r2SCAN predicts that V₅Te₄ in C2/m has a nearest-neighbour spacing d(V–V) of 2.65 Å and a distance between the nearest vanadium and tellurium atoms of 2.79 Å. r²SCAN+rVV10 predicts that Y₂ScSb₃ in C2/m has a distance between the nearest scandium and antimony atoms of 2.97 Å and a distance between the nearest yttrium and antimony atoms of 3.04 Å.